compound & symmetry & case & lab value & method & remark & result \\
\hline
cubic Ba$_{2}$BiIrO$_{6}$ & No. 225 & - & - & DFT-r2SCAN & - & plasma frequency ω$_{p}$ 0.91 eV; square root of the mean-square Fermi velocity 1.24 ×10⁵ m/s; ρ$_{0λ}$ product 87.6 ×10⁻¹⁶ Ω m²; spin polarization of the current -100 % \\
SrLaNiTaO6 & F-43m & - & - & DFT-HSE06 & - & magnitude of the largest Ni magnetic moment within atomic spheres 1.71 Bohr magnetons \\
monoclinic AgC$_{3}$O$_{5}$N$_{5}$ & No. 14 & O monovacancy (V$_\text{O}$), Wyck. 4e, frac. coords [0.1, 0.66, 0.47] & - & DD-RSH-CAM & - & ε(1+/0) − E$_{v}$ 1.24 eV; donor ionization energy (1+/0) 3.28 eV \\
tetragonal YCo$_{2}$P$_{2}$ & No. 129 & - & - & DFT-r2SCAN & - & V$_{zz}$ at the Y nucleus -0.14 ×10²¹ V/m²; yttrium electric field gradient (EFG) asymmetry parameter 0.00 \\
TiNbAl6 & C2/m & - & - & DFT-PBEsol & - & average DOS within approximately ±0.2 eV of the Fermi level 0.335 states/eV per atom \\
tetragonal Ba$_{2}$RuRhGe$_{2}$ & No. 115 & - & - & DFT-PBEsol & - & elastic constant C$_{33}$ 15.44 GPa; elastic constant C$_{44}$ 12.05 GPa; ν (Hill average) 0.206; aggregate compressional wave velocity V$_{P}$ 2.948 km/s; v$_{t}$ (polycrystal) 1.794 km/s; Debye temperature from elastic wave velocities 200.4 K \\
InOF(100) (Fddd) contacted by Al(111) (Fm$\bar{3}$m) & - & - & - & r2SCAN+rVV10 with HSE06 band edges & this method failed a lab check: a barrier's change between two metals on one substrate & E$_{c}$ − E$_{F}$ at the interface -0.461 eV; E$_{F}$ − E$_{v}$ at the interface 3.60 eV \\
tetragonal AlCrMoO$_{6}$ & No. 102 & at a temperature of 600 K & - & r2SCAN+U & - & phonon frequency below which 50% of the heat is carried 102 cm-1; phonon frequency below which 90% of the heat is carried 271 cm-1 \\
Ba2Pd3AuGe4 & P-4m2 & - & - & DFT-r2SCAN & - & g(E$_{F}$) 0.50 per eV per atom \\
Ba2Yb(BO3)2Cl & P21/m & - & - & DFT-r2SCAN & - & bulk modulus divided by modulus of rigidity 2.28; speed of longitudinal sound waves 4.80 km/s; speed of sound (transverse waves) 2.53 km/s; average speed of sound 2.83 km/s; Θ$_{D}$ 336 K; minimum lattice contribution to the thermal conductivity 0.87 W/(m K) \\
Ga$_{2}$Se$_{3}$(010) (Cc) contacted by Hf$_{3}$AlN(001) (Cmcm) & - & - & - & r2SCAN+rVV10 with HSE06 band edges & this method failed a lab check: a barrier's change between two metals on one substrate & E$_{c}$ − E$_{F}$ at the interface 0.562 eV; E$_{F}$ − E$_{v}$ at the interface 1.49 eV \\
RuAl(100) (Pm$\bar{3}$m) deposited on Cu$_{3}$VSe$_{4}$(100) (P$\bar{4}$3m) & - & - & - & r2SCAN+rVV10 & - & d$_{min}$ (film–substrate) 2.36 Å; dipole potential step across the interface -0.82 eV \\
rhombohedral Ca$_{3}$(BO$_{3}$)$_{2}$ & No. 167 & substitutional Si impurity at the B site (Si$_\text{B}$) & - & r2SCAN with HSE06 band edges & - & ε(1+/0) − E$_{v}$ 3.43 eV; donor ionization energy (1+/0) 3.32 eV; acceptor ionization energy (0/1-) 3.75 eV; E$_{c}$ − ε(0/1-) 3.00 eV \\
tetragonal Sr$_{2}$CaInO & No. 123 & - & - & r2SCAN+rVV10 & - & ε$_{2}$^inter(0.5 eV) 5.5; ε$_{2}$^inter(0.75 eV) 3.3; ε$_{2}$^inter(1 eV) 2.4; ε$_{2}$^inter(1.25 eV) 3.8; ε$_{2}$^inter(1.5 eV) 6.9; ε$_{2}$^inter(2 eV) 8.8 \\
La6Sb3AsS2 & C2/m & - & - & r2SCAN+rVV10 & - & lanthanum 5d density of states at the Fermi energy per eV per lanthanum atom 0.54; lanthanum 4f density of states at the Fermi energy per eV per lanthanum atom 0.089; antimony 5s density of states at the Fermi energy per eV per antimony atom 0.001; antimony 5p density of states at the Fermi energy per eV per antimony atom 0.10; arsenic 4s density of states at the Fermi energy per eV per arsenic atom 0.003; arsenic 4p density of states at the Fermi energy per eV per arsenic atom 0.081 \\
tetragonal Sc$_{4}$HfNi$_{5}$ & No. 123 & - & - & DFT-r2SCAN & - & E$_{form}$ -0.48 eV atom⁻¹ \\
monoclinic Ba$_{3}$In$_{2}$P$_{4}$ & No. 15 & In-on-P antisite (In$_\text{P}$), on the 8f position with (x, y, z) = (0.12, 0.33, 0.03) & - & DD-RSH-CAM & further charges may be stable & ε(1-/2-) − E$_{v}$ 1.68 eV; E$_{c}$ − ε(1-/2-) 0.24 eV \\
cubic NiCr$_{2}$S$_{4}$ & No. 227 & - & NiCr2S4 (monoclinic, C2/m): ordered moment 1.3 μB (for Ni, neutron diffraction), ordered moment 2 μB (for Cr, neutron diffraction) & DFT-r2SCAN & - & Ni magnetic moment -1.16 Bohr magnetons; Cr magnetic moment 2.68 Bohr magnetons; S magnetic moment -0.15 Bohr magnetons \\
tetragonal Sr$_{4}$GeS$_{5}$ & No. 79 & - & - & DFT-PBEsol & - & cell volume per atom 25.6 Å³ per atom \\
MgCd7O8 & P3m1 & interstitial H & - & DD-RSH-CAM & - & ε(1+/0) − E$_{v}$ 2.19 eV; donor ionization energy (1+/0) 0.02 eV \\
monoclinic HgZn$_{2}$Te$_{3}$ & No. 9 & - & - & DFT-HSE06 & - & theoretical electronic band gap 1.36 eV \\
triclinic C$_{28}$H$_{32}$Cl$_{2}$MnN$_{8}$O$_{2}$ & No. 2 & - & - & r2SCAN+rVV10 & - & K$_{0}$ 14 GPa \\
chalcopyrite-type CuPN$_{2}$ & - & - & - & rev-vdW-DF2 & - & theoretical electronic band gap 1.87 eV \\
YOF & P21/c & Y vacancy & - & r2SCAN with HSE06 band edges & - & luminescence band width at 300 K for capture of an electron by the defect with charge -2 0.70 eV \\
Zr5Si3Bi & P63/mcm & - & - & DFT-r2SCAN & - & per-atom electron population of the occupied Bi(6p) states 3.3; E$_{F}$-referenced center of mass of the occupied Bi 6p partial DOS -3.84 eV \\
(100) tetragonal ordered In$_{0.6}$Al$_{0.4}$Sb surface & No. 119 & 4.5 Å thick layer & - & HSE12s & - & surface ionization potential (IP) 5.21 eV \\
rhombohedral ordered W$_{1.5}$Mo$_{1.5}$Al & No. 155 & - & - & DFT-r2SCAN & - & real part of the relative permittivity at 633 nm 6.7; optical dielectric constant (imaginary part, 633 nm) 31 \\
orthorhombic VAsO$_{4}$ & No. 62 & - & - & r2SCAN+U & - & theoretical electronic band gap 1.64 eV \\
monoclinic Hg$_{3}$MoF$_{6}$ & No. 12 & - & - & r2SCAN+U+rVV10 & - & Mo magnetic moment 0.53 Bohr magnetons \\
monoclinic Cu$_{2}$MgSiSe$_{2}$S$_{2}$ & No. 5 & electrons & - & HSE06 + spin-orbit coupling & - & Seebeck coefficient α for a doping density of 1e+18/cm³ at 300 K -300 μV/K; Seebeck coefficient α for a doping density of 1e+19/cm³ at 300 K -126 μV/K; Seebeck coefficient α for a doping density of 1e+20/cm³ at 300 K -33 μV/K \\
antiperovskite Ti$_{3}$InN & - & -0.8% [001] uniaxial strain & - & DFT-HSE06 & - & cell volume per atom 14.5 Å³ per atom \\
tetragonal BaNb$_{4}$O$_{6}$ & No. 123 & - & - & linear response in r2SCAN & - & electron-phonon mass enhancement parameter λ 0.26 \\